Simulation summary

Task: estimate the r2SCAN+rVV10 result for Y4InAsTe2 (P2/m).
Answer: electrons per atom (filled shells, Y 4d) 2.0, electrons per atom (filled shells, In 5s) 1.2, band centre from the Fermi level (filled shells, In 5s) -5.47 eV, electrons per atom (filled shells, In 5p) 2.5, band centre from the Fermi level (filled shells, In 5p) -1.15 eV and electrons per atom (filled shells, As 4s) 1.5

Task: estimate the r2SCAN meta-GGA result for tetragonal Au1 Ir1 Ti1 Zn1 (P4mm, no. 99).
Answer: interband ε2 (3 eV) 18 and interband ε2 (5 eV) 13

Q: What does r2SCAN meta-GGA give for tetragonal Ir6 Rh1 V1 (P4/mmm, no. 123)?
A: The field gradient Vzz (V) is -0.92 ×10²¹ V/m², the field gradient's asymmetry (V) is 0.00, the quadrupole coupling size (V) is 1.16 MHz, the highest NQR line (V) is 0.249 MHz, the field gradient Vzz (Rh) is 0.63 ×10²¹ V/m² and the field gradient's asymmetry (Rh) is 0.00.

Task: estimate the r2SCAN meta-GGA result for Sr2CuZn5 (Cmcm).
Answer: states at the Fermi level per eV per atom of its element (Sr 4d) 0.80, states at the Fermi level per eV per atom of its element (Cu 3d) 0.061 and states at the Fermi level per eV per atom of its element (Zn 3d) 0.006

Q: What does HSE06+SOC give for holes in BiRhTeO6 (P-31c)?
A: The highest power factor over relaxation time (300 K) is 13 ×10¹⁰ W/(m K² s), the highest power factor over relaxation time (600 K) is 22 ×10¹⁰ W/(m K² s) and the highest power factor over relaxation time (900 K) is 26 ×10¹⁰ W/(m K² s).

Task: estimate the r2SCAN meta-GGA result for monoclinic Al4 Cu2 Sc3 (C2/m, no. 12).
Answer: wavelength (dip in reflectance) 440 nm and reflectance (dip in reflectance) 36 %

Q: What does r2SCAN+SOC give for orthorhombic Ba1 Cu1 Se2 Te1 Y1 (Cmcm, no. 63) (remark: The undoped crystal's own electrons and holes change the coefficient by 10 μV/K or more up to 10¹⁸ per cm³ at 900 K, and the second set's often at heavier doping and lower temperature too. Those values hang on the gap, and on giving electrons and holes the same relaxation time. r2SCAN usually makes a gap too narrow. HSE06 gives these bands a gap of 1.32 eV)?
A: The undoped Seebeck coefficient with scattering by density of states (600 K) is -59 μV/K and the undoped Seebeck coefficient with scattering by density of states (900 K) is -140 μV/K.

Q: What does r2SCAN meta-GGA give for orthorhombic Al1 Cu1 S1 Te1 (I2_12_12_1, no. 24)?
A: The elastic constant (C11) is 95.9 GPa, the elastic constant (C12) is 53.9 GPa, the elastic constant (C13) is 55.2 GPa, the elastic constant (C22) is 88.8 GPa, the elastic constant (C23) is 55.0 GPa and the elastic constant (C33) is 95.1 GPa.

Task: estimate the r2SCAN meta-GGA result for triclinic Ba1 Bi1 La1 O6 Sr1 (P-1, no. 2).
Answer: energy above hull 11 meV/atom, cohesive energy 5.30 eV/atom, density 6.73 g/cm³ and formation energy with spin-orbit coupling -2.540 eV/atom

Q: What does HSE06 hybrid DFT give for orthorhombic Ba1 Ga2 O3 S1 (Imm2, no. 44)?
A: The calculated least direct gap is 4.38 eV and the calculated band gap with spin-orbit coupling is 4.38 eV.

Task: estimate the r2SCAN+U result for K2Ni2Mo3O12 (P21/c).
Answer: mean Bader charge (K) 0.89 e, mean Bader charge (Ni) 1.41 e, mean Bader charge (Mo) 2.76 e and mean Bader charge (O) -1.07 e

Q: What does r2SCAN meta-GGA give for tetragonal Ni4 Zn5 (I4/mmm, no. 139)?
A: The volume is 11.9 Å³/atom.

Q: What does DFT (PBEsol) give for In2GaAlSb4 (Amm2) (+0.5% biaxial strain in the (001) plane) (remark: without LO-TO splitting)?
A: The top optical phonon is 296 cm-1.

Task: estimate the DFT (PBEsol) result for hexagonal In3 Ru2 Sc3 (P-62m, no. 189).
Answer: lowest optical phonon at the zone centre (negative if imaginary) 75.83 cm⁻¹, resistivity from phonons at 300 K (in the basal plane) 40.00 μΩ cm, resistivity from phonons at 300 K (along c) 40.17 μΩ cm, electron-phonon coupling constant λ 0.682 and electrons' mean free path at 300 K 4.407 nm

Q: What does r2SCAN+rVV10 give for 2H-vanadium diselenide?
A: The energy above hull is 6 meV/atom, the cohesive energy is 4.30 eV/atom and the density is 5.64 g/cm³.

Task: estimate the r2SCAN meta-GGA result for K5ThF9 (Cmc21).
Answer: largest longitudinal e 0.17 C/m², largest longitudinal d 4.3 pC/N, largest shear d 7.7 pC/N, size of hydrostatic d 3.1 pC/N, largest longitudinal g 56.8 mV m/N and largest thickness coupling k2 0.7 %

Q: What does r2SCAN+SOC give for n-type carriers in orthorhombic strontium chlorate (Fdd2, no. 43)?
A: The Seebeck coefficient at 300 K (doping 1e+18 per cm³) is -654 μV/K, the Seebeck coefficient at 300 K (doping 1e+19 per cm³) is -456 μV/K, the Seebeck coefficient at 300 K (doping 1e+20 per cm³) is -263 μV/K and the Seebeck coefficient at 300 K (doping 1e+21 per cm³) is -100 μV/K.

Q: What does r2SCAN meta-GGA give for monoclinic In1 O6 Ru1 Sr2 (C2/m, no. 12)?
A: The calculated least direct gap slope with log volume is -1.05 eV, the log moment slope with log volume is 0.10 and the hydrostatic bulk modulus is 159 GPa.

Task: estimate the r2SCAN+rVV10 result for tetragonal As1 Se2 Sn3 (I4/mmm, no. 139).
Answer: unscreened plasma energy of free electrons 4.21 eV, least unscreened plasma energy over polarisations 2.26 eV, lowest plasmon 15.79 eV, sunlight absorbed by an opaque piece 37 %, daylight through a 10 nm film 10 % and width of hyperbolic range 0.00 eV

Task: estimate the r2SCAN meta-GGA result for cubic Bi1 Hf6 In1 (Pm-3, no. 200).
Answer: density 13.21 g/cm³, mean distance to the nearest neighbour 2.858 Å, lattice constant a 5.597 Å and mean distance from the Hf site to its 14 nearest neighbours 3.253 Å

Task: estimate the r2SCAN with HSE06 band edges result for dysprosium on the copper site in monoclinic Cu1 Nb13 O33 (C2/m, no. 12) (in the growth environment that most promotes this defect) (remark: further charges may be stable; By its imaginary polar vibration the perfect crystal would distort at 0 K, and these numbers are for the undistorted form).
Answer: formation energy with Fermi level at valence band top (charge +2) -0.53 eV, formation energy with Fermi level at valence band top (charge +1) 1.44 eV and formation energy with Fermi level at valence band top (charge 0) 3.41 eV

Task: estimate the r2SCAN meta-GGA result for monoclinic SrPb2Br6·5H2O (C2/c, no. 15).
Answer: energy above hull 0.0 meV/atom, cohesive energy 3.45 eV/atom, density 4.45 g/cm³ and formation energy with spin-orbit coupling -1.219 eV/atom

Q: What does r2SCAN with HSE06 band edges give for Sr on Ag's site in Ag2ScInO4 (P-3m1) (in equilibrium with the phases into which the crystal would decompose)?
A: The formation energy with Fermi level in mid gap is 1.84 eV.

Q: What does r2SCAN with HSE06 band edges give for Ga vacancy in GaGeO3 (P-31m) (in the growth that favours it most)?
A: The formation energy with Fermi level in mid gap is 6.92 eV.

Task: estimate the r2SCAN+rVV10 result for triclinic C15H9BF2O3 (P-1, no. 2).
Answer: elastic constant (C11) 15.1 GPa, elastic constant (C12) 8.4 GPa, elastic constant (C13) 9.6 GPa, elastic constant (C22) 35.0 GPa, elastic constant (C23) 5.2 GPa and elastic constant (C33) 28.5 GPa

Task: estimate the HSE06+SOC result for holes in BaAg2Se2 (P-3m1).
Answer: Seebeck coefficient at 600 K (doping 1e+18 per cm³) 584 μV/K, Seebeck coefficient at 600 K (doping 1e+19 per cm³) 390 μV/K, Seebeck coefficient at 600 K (doping 1e+20 per cm³) 219 μV/K and Seebeck coefficient at 600 K (doping 1e+21 per cm³) 102 μV/K

Q: What does r2SCAN meta-GGA give for monoclinic Ga1 Ni2 Pt6 (C2/m, no. 12)?
A: The states at the Fermi level per eV per atom of its element (Ni 3d) is 0.87, the states at the Fermi level per eV per atom of its element (Pt 5d) is 0.52, the states at the Fermi level per eV per atom of its element (Ga 4s) is 0.073 and the states at the Fermi level per eV per atom of its element (Ga 4p) is 0.13.

Task: estimate the r2SCAN meta-GGA result for tetragonal Ir1 Ni1 Rh1 W1 (I-4m2, no. 119).
Answer: shear modulus 146 GPa, Young's modulus 379 GPa, Poisson ratio 0.30, density 16.5 g/cm³, hydrostatic bulk modulus 316 GPa and universal anisotropy index 0.57

Q: What does r2SCAN meta-GGA give for the hexagonal P1 Sb3 Zr5 (0001) surface (P6_3/mcm, no. 193) (terminated by half a plane of Zr2P, with Zr3Sb3 beneath)?
A: The tensile surface stress averaged over directions is 1.2 N/m.

Task: estimate the r2SCAN meta-GGA result for β-divanadium hydride (C2/m, no. 12).
Answer: mean Bader charge (V) 0.36 e and mean Bader charge (H) -0.71 e

Q: What does optB86b-vdW give for tetragonal C2 Hf3 N1 (I4/mmm, no. 139)?
A: The calculated band gap is 0.00 eV.

Q: What does HSE06 hybrid DFT give for rhombohedral Ba6 Cs1 Hf1 O18 Ru4 (R3m, no. 160)?
A: The calculated least direct gap is 1.62 eV.